DFT results

With HSE, we obtain for LiMgH3 [R3c] a unit cell volume (hexagonal axes) of 277.9 Å³, a number of atoms in the cell of 30 and a volume per atom of 9.262 Å³.

With PET-OMat-S (machine-learned potential), we obtain for Ge4Si [Imma] a unit cell volume (20 atoms) of 462.3 Å³ and a volume per atom of 23.11 Å³.